First-principles data

* Rb2WOCl5 in I4mm: r²SCAN+U+rVV10 Neel temperature 6.3 K, mean field temperature 15 K, Curie Weiss temperature -15 K, magnon bandwidth 7.9 meV, fastest magnon speed 5.9 km/s
* BaCaAg in Pmm2: r²SCAN magnetisation 0.010 T, spin polarisation at Fermi level 3 %
* Zr2SnP in R3m: r²SCAN bulk modulus 111 GPa
* Ag2Au3 in I4/mmm: r²SCAN phonon energy below which half of the resistivity at 77 K lies 9.1 meV
* GaRu2Sn in P4/mmm: r²SCAN nearest neighbours (Ru–Ga) 2.69 Å, nearest neighbours (Ru–Sn) 2.69 Å
* CoMn5Ni in R3m, (0001) in-plane biaxial strain of +2%: r²SCAN volume 11 Å³/atom
* BiTeTi3 in P21/m: r²SCAN ratio of the second-greatest to the greatest of the three principal plasma energies 0.95, share of sunlight that a flat surface absorbs 50 %, transmittance of daylight through a film 10 nm thick 31 %, plasmonic quality −ε1/ε2 at 633 nm 0.00, reflectance at 633 nm 48 %, contrast of the reflectance between polarisations at 633 nm 6 points
* AgIr/amorphous HfO2 interface: r²SCAN with HSE06 band edges (remark: a learned potential made the glass; doubtful) hole barrier 3.779 eV
* NaAuSe2 in P21/c: r²SCAN nearest neighbours (Au–Se) 2.47 Å, nearest neighbours (Na–Se) 2.95 Å
* In8P4As3Sb in P3m1: MACE-MPA-0 (machine-learned potential) energy of formation -0.2 eV/atom
* CoFe3O16P4 in Pm: r²SCAN+U net moment 0.0 μB/atom
* Cl6Cs2SnSr in Fm-3m: r²SCAN+rVV10 computed band gap 3.8 eV
* AgCl4CsMn in P21/m: r²SCAN+U+rVV10 shifted to the HSE06 gap refractive index at 589 nm (along b) 1.76, refractive index at 589 nm (at 37° from c) 1.77, refractive index at 589 nm (at 51° from a) 1.80
* Nb2Ni12P7 in P-6: r²SCAN reflectance (450 nm) 46 %, reflectance (550 nm) 48 %, reflectance (633 nm) 52 %, reflectance (650 nm) 53 %
* SiYTaOxNy glass (Si:Y:Ta = 48:36:16, O:N = 66:34): r²SCAN (remark: a learned potential made the glass) formation energy -2.552 eV/atom
* Au2CaSrZn2 in P-3m1: r²SCAN reflectance (450 nm) 61 %, reflectance (550 nm) 58 %, reflectance (633 nm) 60 %, reflectance (650 nm) 62 %